First-principles data

1. tetragonal PbLiP [P4/nmm, #129]: PET-OMAD-S+D3(BJ) (machine-learned potential) unit cell volume (6 atoms) 113.2 Å³
2. Heusler AlNi₂Ta: r2SCAN unit-cell volume (16 atoms) 209.1 Å³
3. CdCl2 [R-3m]: BLYP (remark: it relaxed far from the starting structure) volume of the conventional unit cell (hexagonal axes, Z = 3) 440.8 Å³
4. orthorhombic SrPF [Cmcm, #63]: r2SCAN unit cell volume 230.3 Å³, number of formula units Z 4
5. monoclinic KSbBr₄ [C2/c, #15]: r²SCAN+rVV10 unit cell volume 897.8 Å³, number of formula units Z 4
6. rhombohedral MnLa₂CaO₆ [R-3, #148]: r²SCAN+U volume of the conventional unit cell (hexagonal axes) 391.2 Å³, number of formula units Z 3
7. hexagonal yttrium scandate [P6₃/mmc, #194]: PBE volume of the unit cell 137.7 Å³, number of atoms in the cell 10
8. hcp zinc: PBE cell volume V (2 atoms) 30.43 Å³